First-principles data

Calculations on V<sub>5</sub>Au (Cmmm, orthorhombic) with r2SCAN yield a volume of the unit cell (Z = 2) of 165.9 Å³. With r2SCAN, we obtain for ScTa<sub>2</sub>Ru (Immm, orthorhombic) a conventional cell volume (Z = 2) of 139.2 Å³ and a volume per atom of 17.40 Å³. With r2SCAN, we obtain for KMnRhS3 (Cmcm) a volume of the unit cell of 494.4 Å³ and a number of atoms in the cell of 24. Calculations on AgSn<sub>4</sub> (Ccce, orthorhombic) with r2SCAN yield a cell volume V of 515.0 Å³ and a number of formula units Z of 4.